First-principles data

PBEsol+DMFT predicts that ZrCrSi4C6 (Pmm2) has a γ of 13.09 mJ/(mol K²). PBEsol+DMFT predicts that the (10-10) surface of Y3CoAl3Sn2 (P-62m) (6.2 Å film) has a γ of 22.014 mJ/(mol K²). PBEsol+DMFT gives Ag3CuBr8 (R-3m) (at 4 GPa) a γ of 11.86 mJ/(mol K²). PBEsol+DMFT gives VTeSe4 (P-1) a γ of 8.238 mJ/(mol K²). PBEsol+DMFT predicts that Zr4MoN5 (R-3m) has a γ of 12.17 mJ/(mol K²). PBEsol+DMFT predicts that Ni3Sb (P6_3/mmc) has a γ of 11.944 mJ/(mol K²). PBEsol+DMFT predicts that the (11-20) surface of BaNi3 (R-3m) (4.1 Å film) has a γ of 168.68 mJ/(mol K²). PBEsol+DMFT predicts that CaMnCoP2 (I-4m2) has a γ of 6.275 mJ/(mol K²).